Crystal  Symmetry  System  Functional  Remark  Result
Eu2InTl3  P3m1, no. 156  -  r²SCAN  -  electron occupation of the 6p subshell per thallium atom 1.9; centroid of the occupied Tl 6p PDOS (E_F = 0) -2.54 eV; electron occupation of the 5s subshell per indium atom 1.0; centroid of the occupied In 5s PDOS (E_F = 0) -5.85 eV; electron occupation of the 5p subshell per indium atom 1.9; centroid of the occupied In 5p PDOS (E_F = 0) -2.68 eV
Al4SiC2  P3m1  -  r²SCAN  -  crystal density 2.83 g/cc; energy above the convex hull of competing phases 91 meV per atom; cohesive energy (E_coh) 4.96 eV per atom; Fermi-level density of states 0.18 per eV per atom
Cu2Sb-type manganese aluminum germanide  -  +1% uniaxial deformation along [001]  PBEsol  -  lowest ω_opt(Γ) (< 0 if imaginary) 125.1 cm⁻¹
Cu4KNb2S8Tl  Pm, no. 6  +2% (100) biaxial strain, out-of-plane dimension fixed  DD-RSH-CAM+SOC  -  calculated VBM–CBM gap 3.14 eV
P63/mmc BaAgP(0001) on I4/mmm Bi2O2Te(103)  -  -  r²SCAN+rVV10  -  separation work 0.73 J/m2; minimum atom–atom distance between film and substrate 2.53 Å
Fe2IrCu  Cmmm  -  r²SCAN + spin-orbit coupling  -  magnetic anisotropy constant K 1.43 MJ/m³; magnetocrystalline energy 0.23 meV per magnetic atom
Ca3Y3Ge4  Amm2  -  r²SCAN  -  bare intraband plasma frequency ħω_p 1.65 eV; minimum unscreened plasma energy over polarizations 1.27 eV; energy of the lowest plasmon mode 13.89 eV; α_s (opaque sample) 55 %; daylight transmission at 10 nm thickness 29 %; hyperbolic bandwidth 0.00 eV
CrMgN4Sr2  Pmmn, no. 59  -  r²SCAN  -  Fröhlich coupling constant α for electrons 1.94; electron polaron binding energy 106 meV; conduction-band polaron mass 1.7 m_0; α_h 2.51; E_bind of the hole polaron 136 meV; h⁺ polaron eff. mass 2.9 m_0
K2Mg(SO4)2·2H2O  P-1, no. 2  -  r²SCAN  -  energy separation ΔE to the next valence band 0.04 eV
AuBrCs3F  P21/m, no. 11  -  r²SCAN+rVV10  -  calculated min. direct gap (incl. SOC) 3.39 eV
Pd3RhY4  Pmm2, no. 25  -  r²SCAN  -  main component V_zz of the EFG tensor at Rh -5.08 ×10²¹ V/m²; EFG asymmetry parameter η at the Rh site 0.42
CdLiO2Rb  C2/m, no. 12  -  LDA  doubtful: it includes the strain energy of another functional's geometry  E_f -1.58 eV per atom